{"compound": "Fr2MoAuI6", "space_group": "Fm-3m", "method": "PBEsol+SOC", "remark": "another spin order may be lower", "magnetic moment per formula unit [μB]": 2.98}
{"compound": "CoVO3F", "space_group": "Cmc21", "method": "PBE+U", "magnetic moment per formula unit [μB]": 0.00}
{"compound": "Mn3SnGe2", "space_group": "P6/mmm", "method": "TM", "remark": "other calculations of this phase find no net moment", "magnetic moment per formula unit [μB]": 5.94}
{"compound": "SrBiAlTiO6", "space_group": "R3", "method": "r2SCAN meta-GGA", "net moment per formula unit [μB]": 0.00}
{"compound": "VZrCN", "space_group": "P3m1", "method": "DFT (PBEsol)", "magnetic moment per formula unit [μB]": 0.40}
{"compound": "K2LiMnF6", "space_group": "I4/mmm", "method": "r2SCAN meta-GGA", "total spin moment per formula unit [μB]": 0.00}
{"compound": "SrFe2ZrO6", "space_group": "R32", "method": "DFT-LDA", "net magnetic moment per formula unit [μB]": 0.00}
{"compound": "Nb2VO3", "space_group": "P4/mmm", "method": "r²SCAN+U", "total spin moment [μB/formula unit]": 0.00}
{"compound": "LiMnOF", "space_group": "P3m1", "method": "r²SCAN+U", "net moment [μB per formula unit]": 0.00}
{"compound": "antimony(III) sulfide", "space_group": "P21/m", "method": "r2SCAN meta-GGA", "total magnetic moment [μB per formula unit]": 0.00}
{"compound": "Dy3PtAl3Si2", "space_group": "P-62m", "method": "DFT (PBE)", "remark": "4f moments left out", "total spin moment [μB per formula unit]": 0.00}
{"compound": "PrTiGe", "space_group": "P4/nmm", "method": "r2SCAN meta-GGA", "remark": "doubtful: the cell isn't fully relaxed; other calculations of this phase find no net moment", "total spin moment [μB/formula unit]": 4.67}
{"compound": "Sc7GaN7", "space_group": "P4/mmm", "method": "r2SCAN meta-GGA", "remark": "the magnetic order is undecided", "total spin moment [μB per formula unit]": 0.27}
{"compound": "NaCl-type yttrium arsenide", "method": "DFT (PBEsol)", "total spin moment per formula unit [μB]": 0.00}
{"compound": "Zn4CoIr7", "space_group": "C2", "method": "HSE06 hybrid DFT", "remark": "another spin order may be lower", "magnetic moment per formula unit [μB]": 2.06}
{"compound": "Cs6OS2", "space_group": "I4/m", "method": "r²SCAN+rVV10", "magnetic moment per formula unit [μB]": 0.00}